Calculated properties

[r²SCAN+U] MgTiTeO₆ [P312]: enthalpy of formation = -2.3 eV/atom
[r2SCAN meta-GGA] Ba₃SrSi₈O₈N₈ [P1]: C45 = -0.2 GPa, C46 = -0.4 GPa, C56 = 1.0 GPa
[r²SCAN+rVV10 shifted to the HSE06 gap] K₃BiPu₂Te₆ [C2/m]: computed absorption onset relative to the band gap = 0.06 eV, photon energy at which the direct absorption coefficient reaches 10 μm⁻¹ = 3.27 eV, absorption coefficient at 589 nm from direct transitions = 0.36 per μm, ideal solar cell efficiency η (thickness L = 0.5 μm, direct absorption) = 15.7 %
[r²SCAN+U+rVV10] MgV₆O₅F₁₉ [P1]: largest spin magnetic moment in an atom-centered sphere = 0.82 μ_B
[r2SCAN meta-GGA] Mg₅Ga₄Sn [P4/mmm]: C11 = 77.3 GPa, C12 = 34.0 GPa, C13 = 43.3 GPa, C33 = 82.1 GPa, C44 = 15.5 GPa, C66 = 24.0 GPa
[HSE06 + spin-orbit coupling] KPO₂F₂ [Pnma], electrons as charge carriers: maximum S²σ/τ at 300 K = 3.1 ×10¹⁰ W/(m K² s), maximum S²σ/τ at 600 K = 8.7 ×10¹⁰ W/(m K² s), maximum S²σ/τ at 900 K = 16 ×10¹⁰ W/(m K² s)
[r2SCAN meta-GGA] La2Ni4SbAs3 [P-4m2]: imaginary part of the interband dielectric function at 3 eV = 10, imaginary part of the interband dielectric function at 5 eV = 7.6
[r²SCAN with HSE06's shift] amorphous Hf48Al36Si16 oxynitride with 11% N (remark: a learned potential made the glass): computed Tauc bandgap E_g = 4.907 eV, index of refraction (n) for 633 nm light = 1.946
[r²SCAN+rVV10] ordered Cd₀.₅Zn₀.₅Se [Pnma]: Zn–Se nearest-neighbor distance = 2.42 Å, Cd–Se nearest-neighbor distance = 2.62 Å
[r2SCAN meta-GGA] Sc₄PdPt₅ [C2/m]: absorption cross section per unit volume of a small sphere in water from 400 to 700 nm = 15 μm²/μm³, absorption cross section per unit volume of a small sphere in water from 700 to 1350 nm = 6.0 μm²/μm³
[HSE06 hybrid DFT] WS₂ [P6₃/mmc], interstitial iron diffusion, bulk 2H, neutral, unpaired electrons: 2: migration barrier within the (0 0 1) plane = 0.53 eV
[r²SCAN+rVV10] KGeAs [P6₃mc]: m_h* (ab plane) = 1.5 mₑ, hole mass parallel to the c-axis = 0.15 mₑ
[r2SCAN meta-GGA] CaF₂ [P6₃/m]: magnetic moment = 0.0 μ_B/atom
[SevenNet-l3i5 (machine-learned potential)] (110) Mg₅Pd₄Sn surface [P4/mmm], 8.8 Å film: surface energy γ = 0.8 J/m^2
[r2SCAN meta-GGA] Ba2Zn7F18 [P-1]: DOS effective mass m_d* of the conduction band = 0.50 mₑ, effective density of states in the conduction band at 300 K = 8.9e+18 per cm³, energy of the next conduction band above the lowest one = 2.55 eV, valence-band hole effective mass = 9.0 mₑ, effective hole mass for density of states calculations = 13 mₑ, effective density of states in the valence band at 300 K = 1.2e+21 per cm³
[r²SCAN+rVV10 and r²SCAN] C₁₂H₁₈BaN₈O₁₀ [C2]: wavenumber of the most intense Raman band = 210 cm⁻¹, percentage of the total Raman spectral area in the strongest line = 5, scattering efficiency of the strongest Raman line = 36 ×10⁻⁹ per cm per sr, sum of the scattering efficiencies of all Raman lines = 730 ×10⁻⁹ per cm per sr, average electronic dielectric constant = 2.63
[r²SCAN with HSE06 band edges] stannite Cu₂ZnGeSe₄, aluminum-on-germanium substitution: acceptor ionization energy (0/-1) = 0.04 eV, (0/-1) acceptor level below the conduction band = 0.76 eV
[r2SCAN meta-GGA] TaAl [P6₃/mmc]: single-crystal elastic constant C13 = 80.79 GPa, single-crystal elastic constant C33 = 334.2 GPa, single-crystal elastic constant C44 = 111.7 GPa, Poisson's ratio (Voigt–Reuss–Hill average) = 0.243, longitudinal sound speed in the polycrystalline material = 5.486 km s⁻¹, v_t (polycrystal) = 3.195 km s⁻¹
[r²SCAN+rVV10 with HSE06 band edges] cubic YZn(100)/tetragonal SrMoO₄(001) interface (remark: this method failed a lab check: a barrier's change between two metals on one substrate): n-type barrier height = 0.45 eV, p-type barrier height = 4.73 eV
[r²SCAN+rVV10] NaSmTe2 [R-3m]: rms vibrational amplitude of sodium in the c direction at 298 K = 0.148 Å, √⟨u_⊥c²⟩ of Na at 298 K = 0.159 Å, rms vibrational amplitude of samarium in the c direction at 298 K = 0.122 Å, √⟨u_⊥c²⟩ of Sm at 298 K = 0.100 Å, rms vibrational amplitude of tellurium in the c direction at 298 K = 0.109 Å, √⟨u_⊥c²⟩ of Te at 298 K = 0.105 Å
[r2SCAN meta-GGA] ErPtSi [Pnma] (remark: metallic, and in good metals electrons carry most of the heat): ratio of bulk modulus to shear modulus = 2.08, longitudinal sound velocity = 4.51 km s⁻¹, transverse sound velocity = 2.44 km s⁻¹, Debye sound velocity v_D = 2.72 km s⁻¹, Debye temperature θ_D = 309 K, minimum lattice contribution to the thermal conductivity = 0.76 W/mK
[r²SCAN+rVV10] Ba3BiO3Cl3 [Pnma], at 300 K: phononic part of the thermal conductivity = 0.96 W/mK, isotopically pure lattice thermal conductivity = 0.97 W/mK, phonon thermal conductivity for a grain size of 100 nm = 0.78 W/mK, lattice thermal diffusivity α_L = 0.64 mm²/s, constant-volume heat capacity = 1.50 MJ/(m³ K), heat-capacity-weighted anharmonic phonon linewidth as a percentage of frequency = 3.5
[PET-MAD-S 1.6 (machine-learned potential)] In₅GaSb₆ [C222]: lowest zone-centre optic mode frequency (negative when imaginary) = 44.24 cm⁻¹, κ_l,avg (300 K) = 10.19 W/mK, directionally averaged lattice thermal conductivity at 300 K without isotope scattering = 10.23 W/mK
[MS-PBEl] EuAg₂Si₂ [I4/mmm]: computed bandgap energy = 0.0 eV
[r2SCAN meta-GGA] HfBe2 [P6/mmm]: bulk elastic modulus = 131 GPa
[r2SCAN meta-GGA] Sc₂Mg₂CuAuZn₂ [P4̄m2]: ε_1 at 633 nm = -4.9, imaginary part of the dielectric constant at a wavelength of 633 nm = 7.8
[HISS] (110) Fe₂CoPtNi₂ surface [P4mm], 5.5 Å film (remark: doubtful: it includes the strain energy of another functional's geometry): surface energy γ = 1.5 J/m^2
[r2SCAN meta-GGA] Nb₂IrAu [P4/mmm]: reflectivity for light of wavelength 450 nm = 56 %, reflectivity for light of wavelength 550 nm = 57 %, reflectivity for light of wavelength 633 nm = 59 %, reflectivity for light of wavelength 650 nm = 60 %
[GLLB-SC] Cd₃HgS₂Se₂ [P3m1]: hole effective mass (harmonic mean over directions) = 0.215 mₑ
[r2SCAN meta-GGA] GaSeS [P1] (remark: signs depend on the cell's orientation): d14 coefficient for second-harmonic generation = -23.7 pm/V, d16 coefficient for second-harmonic generation = 18.0 pm/V, d13 coefficient for second-harmonic generation = 15.6 pm/V, d33 coefficient for second-harmonic generation = 1.72 pm/V
[r2SCAN meta-GGA] Sr₂InGe [P2₁/m]: zz component of the In electric-field-gradient tensor in its principal axis system = 6.12 ×10²¹ V/m², In-site field-gradient asymmetry parameter = 0.23, abs(C_Q) for In = 114 MHz, highest pure quadrupole resonance frequency of indium = 18.9 MHz, zz component of the Ge electric-field-gradient tensor in its principal axis system = 1.52 ×10²¹ V/m², Ge-site field-gradient asymmetry parameter = 0.87
[r2SCAN meta-GGA] SrLa₅Ni₂N₆ [P4/mmm] (remark: the magnetic order is undecided): maximum local moment m_max = 0.52 μ_B, saturation magnetization = 0.00 T, Fermi-level spin polarization magnitude = 0.00 %, energy gain of the FM state over the most stable alternative spin configuration = -1 meV per magnetic atom